DFT results

Compound, Space group, System, Theory, Result, experimental value
monoclinic NiWO4 (011) surface, -, "O-terminated, with Ni beneath", r2SCAN+U, depth of empty surface states below the conduction band minimum 0.25 eV; mean tensile surface stress (τ_11 + τ_22)/2 0.5 N/m, -
UOTe, P4/nmm, -, r2SCAN meta-GGA, average net Bader charge per U atom 2.18 e; average net Bader charge per O atom -1.31 e; average net Bader charge per Te atom -0.87 e, -
GdPtF7, P21/c, -, r2SCAN meta-GGA, first-neighbor distance r(Pt–F) 1.94 Å; first-neighbor distance r(Gd–F) 2.20 Å, -
C36H16N4O2, "P-1, no. 2", -, r2SCAN+rVV10, elastic constant C45 3.5 GPa; elastic constant C46 -0.6 GPa; elastic constant C56 -6.1 GPa, -
ScAl14N15, "Cmc2_1, no. 36", -, r2SCAN meta-GGA, mean atomic volume 11 Å^3/atom, -
La2InSn9, "P4/mmm, no. 123", -, r2SCAN meta-GGA, bulk resistivity times mean free path along the axis where the product is largest 20.0 ×10⁻¹⁶ Ω m², -
ZrMn4B2, "Cmmm, no. 65", -, r2SCAN meta-GGA, ω_p 3.17 eV; root-mean-square Fermi velocity 3.40 ×10⁵ m/s; figure of merit ρ_0λ 17.9 ×10⁻¹⁶ Ω m²; lowest plasma frequency ω_p 1.64 eV; maximum plasma frequency 4.08 eV; resistivity × MFP along the best axis 10.5 ×10⁻¹⁶ Ω m², -
Co2S, "Cmcm, no. 63", 4 GPa, vdW-DF2, DOS within ~0.2 eV of E_F 1.158 states/eV per atom, -
BiCu3O2(SeO3)2I, "Pmmn, no. 59", -, r2SCAN+rVV10, shear elastic modulus 25.3 GPa; elastic modulus (E) 67.0 GPa; ν 0.32; ρ_calc 5.98 g/cm3; bulk modulus (K) 60.7 GPa; universal anisotropy 0.57, -
Ba2GaAl, "R3m, no. 160", -, DFT (PBEsol), mean atomic volume 38 Å^3/atom, -
InGaZnO4, "R3m, no. 160", -, RS-DDH, computed maximum gap around the Fermi energy 3.401 eV; computed energy gap between occupied and unoccupied states 3.401 eV, InGaZnO4 (phase not stated): band gap = 3.4 eV
NiPdGa2, "P2_1, no. 4", -, r2SCAN meta-GGA, ε_1 at 633 nm -0.38; ε_2 at 633 nm 28, -